Simulation summary

r²SCAN+rVV10 run on amorphous Hf33Zr31Ta21Al15 oxide (remark: a learned potential made the glass) finished: density = 7.183 g/cm³, Young's modulus = 126.472 GPa, mean coordination of the cations = 6.035, mean bond length = 2.054 Å, formation energy = -3.471 eV/atom
r²SCAN+rVV10 run on In6Se7 (P21/m) finished: density = 6.15 g/cm³, energy above competing phases = 17 meV/atom, cohesive energy = 3.31 eV/atom
r²SCAN run on Ni3PdGe2 (P4mm, No. 99) finished: density = 9.195 g/cm³, mean distance to the nearest neighbour = 2.358 Å, lattice constant a = 3.556 Å, lattice constant c = 6.108 Å, mean distance from the Pd site to its 13 nearest neighbours = 2.799 Å
r²SCAN run on tetragonal LaC2 (I4/mmm) finished: density = 5.26 g/cm³, energy above competing phases = -16 meV/atom, cohesive energy = 6.71 eV/atom, states at Fermi level = 0.33 per eV per atom [measured: density 5.32 g/cm³ (CaC2 type)]
r²SCAN+rVV10 run on a-As-Te-Ge (35 at.% Te and 28 at.% Ge, balance As) (remark: a learned potential made the glass) finished: density = 5.229 g/cm³, Young's modulus = 29.584 GPa, mean coordination = 2.943, mean bond length = 2.576 Å, formation energy = 0.082 eV/atom
r²SCAN+rVV10 run on SnAlMo3Nb3 (R3, No. 146) finished: density = 8.82 g/cm³, energy above competing phases = 32 meV/atom, cohesive energy = 5.91 eV/atom, states at Fermi level = 0.50 per eV per atom
r²SCAN+rVV10 run on AgZn2GaSe4 (I-42m) finished: density = 5.52 g/cm³, energy above competing phases = 9 meV/atom, cohesive energy = 3.20 eV/atom
r²SCAN+rVV10 run on amorphous aluminum silicon oxide (Si/(Al+Si) = 0.31) (remark: a learned potential made the glass) finished: density = 2.90 g/cm³
r²SCAN+rVV10 run on ZnAuBa4 (P4/mmm, No. 123) finished: density = 5.39 g/cm³
r²SCAN run on W3SnO9 (P6/mmm, No. 191) finished: density = 7.51 g/cm³, energy above competing phases = 47 meV/atom, cohesive energy = 6.15 eV/atom, states at Fermi level = 0.18 per eV per atom
r²SCAN run on BaSrTiO4 (P212121), no spin finished: density = 4.94 g/cm³, cohesive energy = 6.15 eV/atom
r²SCAN run on Al2GeO5 (Cc, No. 9) finished: density = 4.75 g/cm³, energy above competing phases = 28 meV/atom, cohesive energy = 5.87 eV/atom
r²SCAN run on Hg3Au2 (P4132, No. 213) finished: density = 15.83 g/cm³, energy above competing phases = 119 meV/atom, cohesive energy = 1.55 eV/atom, states at Fermi level = 0.33 per eV per atom [measured: Hg3Au2 (gold amalgam, isometric): density 15.47 g/cm³]
r²SCAN run on NbK2SbO6 (Fm-3m, No. 225) finished: density = 5.13 g/cm³, energy above competing phases = 12 meV/atom, cohesive energy = 5.04 eV/atom
r²SCAN run on Ni6CoMn (Fm-3m, No. 225) finished: density = 8.90 g/cm³, energy above competing phases = 4 meV/atom, cohesive energy = 4.59 eV/atom, states at Fermi level = 0.84 per eV per atom
r²SCAN run on Al4ZnNi2Zr (I4/mmm, No. 139) finished: density = 5.51 g/cm³, energy above competing phases = 35 meV/atom, cohesive energy = 4.42 eV/atom, states at Fermi level = 0.40 per eV per atom
HSE06 run on rock-salt ScN (Fm-3m), +1.5% biaxial strain in the (110) plane finished: density = 4.229 g/cm³, mean distance to the nearest neighbour = 2.255 Å, shortest distance from N to its first shell of neighbours = 2.255 Å, longest distance from N to its first shell of neighbours = 2.278 Å, strain normal to the (110) plane = -0.606 % [measured: unstrained ScN (cubic, Fm-3m): density 4.21 g/cm³ (theoretical density)]
r²SCAN run on RuTi3Bi6O18 (P1, No. 1) finished: density = 8.17 g/cm³
r²SCAN run on TiZr5N2 (Pmma, No. 51) finished: density = 6.33 g/cm³, energy above competing phases = 29 meV/atom, cohesive energy = 6.36 eV/atom, states at Fermi level = 0.58 per eV per atom
r²SCAN run on IrRu3Zr2Si3 (Amm2, No. 38) finished: density = 9.397 g/cm³, mean distance to the nearest neighbour = 2.496 Å, lattice constant a = 3.848 Å, lattice constant b = 10.56 Å, lattice constant c = 6.629 Å, mean distance from the Ir site to its 5 nearest neighbours = 2.529 Å
r²SCAN run on InPtSi2 (P21/m, No. 11) finished: density = 7.99 g/cm³, energy above competing phases = 36 meV/atom
r²SCAN run on WC-type HfS (P-6m2) finished: density = 10.22 g/cm³, energy above competing phases = -152 meV/atom, states at Fermi level = 0.055 per eV per atom
r²SCAN run on TaWCu2Rh2 (Imm2) finished: density = 13.78 g/cm³, mean distance to the nearest neighbour = 2.540 Å, lattice constant a = 4.704 Å, lattice constant b = 5.158 Å, lattice constant c = 6.928 Å, mean distance from the Ta site to its 16 nearest neighbours = 2.919 Å
r²SCAN run on amorphous Zr66.7Fe16.6Ni16.6 (remark: a learned potential made the glass) finished: density = 7.01 g/cm³